Calculations on MnReCl6 (R3) (transition: Curie) with r2SCAN+U fit to orders, Monte Carlo yield a Curie temperature from energy mapping of 130 K.